CeP2 (space group Cc) by HSE → computed smallest direct gap 1.27 eV
SrNb2O4 (space group Pbcm) by HSE → computed smallest direct gap 2.20 eV, computed E_g^SOC 1.86 eV, mass per unit volume 6.05 g/cm^3, ΔE vs. competing phases -49 meV atom⁻¹